GGA-PBE predicts that K2Au2TeS (P-62m) has a net moment of 0.00 μB/formula unit.

GGA-PBEsol predicts that CrNi2Al (Pm-3m) (remark: not the ground state) has a total magnetic moment per formula unit of 2.79 μB.

r²SCAN gives Sc4MgC2S (P-6m2) a magnetic moment of 0.71 μB/formula unit.

r2SCAN+rVV10 predicts that Bi2S3 (P21/m) has a total spin moment per formula unit of 0.00 μB.

LDA gives Co2AgSn (P4/mmm) (remark: another spin order may be lower) a total magnetic moment per formula unit of 1.1 μB.

r²SCAN gives Ni3Pd2Se8 (C2/m) a magnetic moment of 0.00 μB/formula unit.

r2SCAN+U predicts that VMoO3 (R-3) has a total spin moment of 0.00 μB per formula unit.

r²SCAN gives V3Rh5 (Cmmm) a total magnetization of 0.00 μB per formula unit.

HSE gives Na3RhO4 (I4/mmm) (remark: another spin order may be lower) a magnetic moment per formula unit of 2.00 μB.

r²SCAN gives Cs2RbHg3F12 (C2) a total magnetization of 0.00 μB per formula unit.

HSEsol predicts that La4NiOS6 (P63mc) (remark: another spin order may be lower) has a net magnetisation per formula unit of 2.00 μ_B.

r2SCAN+rVV10 predicts that scheelite-type SrCrO4 has a total magnetic moment of 0.00 μB per formula unit.

LDA predicts that VRhTe (F-43m) (remark: another spin order may be lower) has a magnetic moment per formula unit of 2.00 μB.

r²SCAN predicts that Cs2TlIrBr6 (P-3m1) has a magnetic moment of 0.00 μB per formula unit.

r²SCAN predicts that Cs3YSb2 (Ibam) has a total magnetization of 0.00 μB per formula unit.

r2SCAN+U gives FeReF6 (C2/m) a total magnetization of 1.00 μB per formula unit.

GGA-PBE predicts that VSnO4 (Pnc2) (remark: another spin order may be lower) has a total spin moment per formula unit of 1.00 μB.

r2SCAN+rVV10 predicts that C4N5S3 (P-1) has a net magnetic moment of 0.00 μB per formula unit.

r²SCAN gives Th3Pd3Sb4 (I-43d) a total magnetization of 0.00 μB per formula unit.

r²SCAN predicts that BaBiCuS3 (Cmcm) has a total spin moment of 0.00 μB per formula unit.

r²SCAN gives Ti8CN3 (C2/m) (remark: the magnetic order is undecided) a magnetic moment of 2.33 μB/formula unit.

r²SCAN predicts that Cr2RuIr5 (I4/mmm) (remark: doubtful; another spin order may be lower) has a magnetic moment per formula unit of 2.14 μB.

PBE+D3 predicts that LuCo3B2 (P6/mmm) has a magnetic moment of 0.00 μB per formula unit.

GGA-PBE gives CuFeC (Fdd2) a magnetic moment of 0.00 μB/formula unit.

r²SCAN predicts that ThCr2Si2-type LaNi2As2 has a total spin moment of 0.00 μB/formula unit.

r2SCAN+rVV10 predicts that Ca3Ti2ON4 (Immm) has a net magnetic moment of 0.00 μB/formula unit.

r²SCAN gives PbBr2 (Fm-3m) a total magnetic moment of 0.00 μB/formula unit.

r²SCAN predicts that La3CoAl3Sn2 (P-62m) has a net magnetic moment of 0.00 μB/formula unit.

PBE+U predicts that KMnVF6 (Imma) has a total spin moment of 0.00 μB/formula unit.

r2SCAN+rVV10 predicts that YO(OH) (Pca21) has a net magnetic moment of 0.00 μB per formula unit.

r²SCAN gives Fe5CoB2 (I4/mcm) a magnetic moment per formula unit of 14.26 μB.

r2SCAN+U predicts that K2LaPuO4 (P2/m) has a total magnetic moment of 0.00 μB per formula unit.